According to r²SCAN+D3(BJ), copper peroxide (space group R-3m) has a unit cell volume (hexagonal axes, Z = 3) of 87.04 Å³ and a volume per atom of 9.671 Å³.
At the PBE level, Mn₃InN (space group Pm-3m) shows a unit cell volume of 58.37 Å³, a number of atoms in the cell of 5 and a volume per atom of 11.67 Å³.
At the r²SCAN+rVV10 level, BiCdSe₂Br (space group C2/m) shows a conventional cell volume (20 atoms) of 544.6 Å³.
At the r2SCAN level, Y₇Ru₂Te₂ (space group Imm2) shows a unit cell volume of 593.1 Å³ and a number of atoms in the cell of 22.